Computed values

Crystal & Space group & Functional & Remark & Result \\
\hline
CsCaBN2 & I-4m2 & PET-MAD-S 1.6 (machine-learned potential) & - & unit cell volume (10 atoms) 244.6 Å³ \\
rhombohedral BTO & R3m, No. 160 & PET-OMAD-S (machine-learned potential) & - & cell volume V (hexagonal axes) 191.7 Å³; number of formula units Z 3 \\
AuSb3Ti2Zn & P63mc, No. 186 & r²SCAN+rVV10 & - & volume of the unit cell 305.8 Å³; number of atoms in the cell 14; volume per atom 21.84 Å³ \\
Fe3Li2O8V & Imm2, No. 44 & HSE06 & - & conventional cell volume 284.2 Å³; number of formula units Z 2; volume per atom 10.15 Å³ \\
As4Ba3CaP4 & Cm, No. 8 & r²SCAN & doubtful: it relaxed to a cell whose proportions differ from the given one's by over 8% & unit cell volume (24 atoms) 635.6 Å³; volume per atom 26.49 Å³ \\
Ag3Co3Fe2 & P4mm, No. 99 & EAM (force field) & - & volume of the conventional unit cell 109.7 Å³; number of formula units Z 1 \\
ReRhTi2 & Pm-3m, No. 221 & r²SCAN & - & volume of the unit cell (16 atoms) 236.8 Å³; volume per atom 14.80 Å³ \\
Li5PuSe4 & Immm & r²SCAN & - & unit cell volume 436.2 Å³; number of formula units Z 2; volume per atom 21.81 Å³ \\
ReW3 & Immm, No. 71 & r²SCAN & - & unit cell volume (Z = 2) 125.4 Å³ \\
Ca2Si3O8 & C2/m & r²SCAN & - & unit cell volume 269.8 Å³; number of formula units Z 2; volume per atom 10.38 Å³ \\
Dy4PbTe3 & Cmmm, No. 65 & r²SCAN & - & unit-cell volume 472.6 Å³; number of formula units Z 2 \\
IO5Ta & Pm, No. 6 & r²SCAN & - & unit cell volume (7 atoms) 105.5 Å³ \\
F6MoPb & R-3, No. 148 & PET-OMat-S (machine-learned potential) & - & cell volume (hexagonal axes) 492.7 Å³; number of atoms in the cell 24; volume per atom 20.53 Å³ \\
PdPtSi2 & Pmc21, No. 26 & PBE & - & conventional cell volume (8 atoms) 121.7 Å³; volume per atom 15.22 Å³ \\
LiV3O8 & P21/m & PBE & - & unit-cell volume 283.2 Å³; number of atoms in the cell 24 \\
HgGaSeCl & P3m1 & r²SCAN+rVV10 & - & volume of the unit cell 110.9 Å³; number of atoms in the cell 4 \\
O5SbTa & Cc, No. 9 & HSE06 & - & volume of the conventional unit cell (28 atoms) 329.3 Å³ \\
cinnabar (HgS) & P3221 & PET-MAD-S 1.6+D3(BJ) (machine-learned potential) & - & unit cell volume 143.6 Å³; number of atoms in the cell 6 \\
Al2SbAs & P-4m2 & PET-OMat-S (machine-learned potential) & - & volume of the conventional unit cell 107.1 Å³; number of formula units Z 1 \\
MgPbSSe & Pmm2, No. 25 & r²SCAN & - & cell volume (4 atoms) 121.7 Å³ \\
TlNi3S3 & P63/m & r²SCAN & - & volume of the conventional unit cell 260.0 Å³; number of formula units Z 2; volume per atom 18.57 Å³ \\
SnO2 (stannic oxide) & P6222, No. 180 & SevenNet-0+D3(BJ) (machine-learned potential) & - & unit cell volume 206.7 Å³; number of atoms in the cell 9 \\
WS3 (tungsten trisulphide) & P21/c, No. 14 & PBEsol & - & volume of the unit cell 385.0 Å³; number of formula units Z 4 \\
GaInNNi6 & I-4m2, No. 119 & PET-OMat-S (machine-learned potential) & - & unit-cell volume (Z = 2) 207.7 Å³ \\